Within r2SCAN, W8Mn in I4/mmm is found to have a bare Drude plasma energy of 5.24 eV, a minimum unscreened plasma energy over polarizations of 5.16 eV, a lowest plasmon energy ħω_pl of 16.11 eV, a localized surface plasmon resonance quality factor −ε_1/ε_2 at 633 nm of 0.06, a solar absorptance α_s (opaque) of 37 % and a light transmittance τ_v of a 10 nm layer of 20 %.

Within r²SCAN+rVV10, rhombohedral tellurium trioxide (11-20) grown on tetragonal barium peroxide (110) is found to have an ideal work of separation (W_sep) of 0.95 J/m², a d_min (film–substrate) of 2.43 Å and an interface dipole Δ of 4.72 eV.

Within r²SCAN+rVV10, Np3Rb4ScTe8 in #166 is found to have a total magnetic moment per atom of 0.75 μB/atom.

Within a learned potential, harmonic, on a structure that the potential relaxed and DFT didn't, Au2Ba2LaZn in #123 is found to have a MLIP-predicted lowest ω_opt(Γ) (< 0 if imaginary) of 37 1/cm, a MLIP highest zone-center phonon frequency without the non-analytical correction of 115 1/cm, a lowest phonon frequency at cell-doubling wavevectors from a machine-learning potential (negative if imaginary) of 19 1/cm, an imaginary soft-mode frequency from an ML potential (most negative value, 0 if none) of 0 1/cm, a highest phonon wavenumber calculated with a machine-learning force field of 126 1/cm and a MLIP-predicted mean phonon wavenumber of 71 1/cm.

Within r2SCAN, Y4ZnGa3 in P4/mmm is found to have a reflectance (λ = 450 nm) of 60 %, a reflectance (λ = 550 nm) of 60 %, a reflectance (λ = 633 nm) of 60 % and a reflectance (λ = 650 nm) of 60 %.

Within r2SCAN, Bi5Gd9O5 in #85 is found to have an atomic volume of 24.2 Å3/atom.

The point defect Ca_i in AsGeSe in #52 was studied in the study of a defect in DD-RSH-CAM (with r²SCAN+rVV10's lattice and size correction), where its DD-RSH-CAM donor transition level below the conduction band minimum equals 0.74 eV, its DD-RSH-CAM acceptor ionisation energy of the defect, measured from the valence band edge equals 2.33 eV and its min(E_T − E_V, E_C − E_T) for the deepest defect level in DD-RSH-CAM equals 0.74 eV.

Within r²SCAN+rVV10 with HSE06 band edges, the point defect N_Se in Cd4MgSe5 in #82 (8g (0.1, 0.8, 0.76)) is found to have a number of unpaired electrons per defect of charge +2 of 1, a number of unpaired electrons per defect of charge +1 of 0.00, a number of unpaired electrons per defect of charge 0 of 1 and a number of unpaired electrons per defect of charge -1 of 0.00.

Within r²SCAN+U, NiO4U in #74 is found to have an elastic constant C44 of 58.8 GPa, an elastic constant C55 of 22.9 GPa and an elastic constant C66 of 59.0 GPa.

AgMnSe4Sn in #74 was studied in r2SCAN, where its Ag-projected ⟨ω_ph⟩ equals 85 1/cm, its Mn-projected ⟨ω_ph⟩ equals 167 1/cm, its Sn-projected ⟨ω_ph⟩ equals 118 1/cm and its Se-projected ⟨ω_ph⟩ equals 135 1/cm.

CuNi2W in #123 was studied in r2SCAN, where its room-temperature resistivity equals 9.4 micro-ohm cm.

Within r²SCAN+U+rVV10, RbMnI2Cl in P4/mmm is found to have a formation energy per atom of -1.40 eV/atom.

Ca3Se4Y in #65 was studied in r²SCAN+rVV10, where its real part of the dielectric constant at a wavelength of 633 nm equals 2.8 and its imaginary permittivity ε″ at 633 nm equals 0.62.

Within r²SCAN with spin-orbit coupling, self-consistent, low-temperature phase manganese bismuth in #194 is found to have a self-consistent r2SCAN magnetocrystalline anisotropy constant K of 1.10 MJ/m³ and an E_MCA per magnetic atom (self-consistent r2SCAN+SOC) of 0.335 meV.

MgP4Rh6 in #187 was studied in r2SCAN, where its superconducting Tc (mu* = 0.10) equals 2.0 K and its superconducting Tc (mu* = 0.16) equals 0.60 K.

B39Be3La7 in #146 (plane: (0 0 1), along: 1 0 0) was studied in r2SCAN, where its peak shear stress of the perfect crystal on (001) along the a axis equals 25.7 GPa and its critical shear strain γ_c at peak stress equals 21 %.

Cr4VW3 (110) in #123 (10.5 Å thick layer) was studied in HSE06 (remark: doubtful: it includes the strain energy of another functional's geometry), where its surface energy σ equals 3.73 J/m².

Cu2Ni5Pt2 in #12 was studied in r2SCAN, where its DOS at E_F with SOC equals 0.94 per eV per atom and its cohesive energy including spin-orbit coupling equals 4.59 eV/atom.

Within r²SCAN+rVV10 shifted to the HSE06 gap, C13H20BNO2 in P-1 is found to have a long-wavelength index of refraction of 1.67, an optical dielectric constant of 2.78, an index of refraction at 589 nm of 1.69, a zero-frequency electronic birefringence Δn(0) of 0.150, an optical birefringence at 589 nm of 0.167 and an Abbe value of 38.

S2SeZn3 in #9 was studied in r2SCAN (remark: signs depend on the cell's orientation), where its d31 equals 0.5 pC/N, its d32 equals 0.5 pC/N, its d33 equals -1.0 pC/N and its d35 equals 0.0 pC/N.

Al3Hf2Sc in #74 was studied in r2SCAN, where its N(E_F) equals 0.69 per eV per atom.

CaPd6Sn4 in P-6m2 was studied in r2SCAN, where its reflectance (λ = 450 nm) equals 52 %, its reflectance (λ = 550 nm) equals 56 %, its reflectance (λ = 633 nm) equals 53 % and its reflectance (λ = 650 nm) equals 52 %.

Ge14Se86 glass was studied in r²SCAN+rVV10 (remark: a learned potential made the glass; this method failed its lab check; its conductivities tend to be low), where its κ_AF at 300 K equals 0.128 W/mK and its α(300 K) equals 0.101 mm²/s.

Mg5OSe4 in #71 was studied in TASK, where its electron effective mass m* equals 0.29 m_0.

Li2O6TeZr in #146 was studied in r2SCAN, where its wavenumber of the most intense infrared band equals 662 1/cm, its maximum IR mode intensity equals 1912 km/mol, its infrared intensity sum equals 9852 km/mol and its highest infrared-active longitudinal optical mode frequency equals 831 1/cm.

Within r²SCAN+U, MnNbO6Zn2 in #1 is found to have an elastic constant C45 of -4.3 GPa, an elastic constant C46 of 0.0 GPa and an elastic constant C56 of 3.2 GPa.

C7H5Br2NO2 in #2 (uniaxially strained by +2% along [010]) was studied in M05-2X, where its theoretical lowest direct bandgap equals 6.499 eV.

Within r2SCAN, As4Be3Mn2N4Ni8Si3Th4 in #139 (remark: the magnetic order is undecided) is found to have a maximum local moment m_max of 3.35 μ_B, a μ_0M of 0.22 T, a magnitude of the spin polarisation P at the Fermi energy of 10 % and an E(lowest non-FM order) − E(FM) of 0.0 meV per magnetic atom.

monoclinic CuAl(001) grown on tetragonal tin monoxide (001) was studied in r²SCAN+rVV10, where its d_min (film–substrate) equals 2.49 Å and its interface dipole Δ equals 0.61 eV.

Within r²SCAN+rVV10, hexagonal CaIn2P2(0001) grown on cubic thorium dioxide (111) is found to have an ideal work of separation (W_sep) of 0.78 J/m², a d_min (film–substrate) of 3.18 Å and an interface dipole Δ of 0.29 eV.

Within r2SCAN, AlSi4Y4 in #12 is found to have a mean Bader atomic volume of yttrium of 16.5 Å3, a mean Bader atomic volume of aluminum of 16.5 Å3 and a mean Bader atomic volume of silicon of 26.6 Å3.

cubic palladium diselenide was studied in r2SCAN, where its superconducting Tc (mu* = 0.10) equals 7.2 K and its superconducting Tc (mu* = 0.16) equals 4.3 K.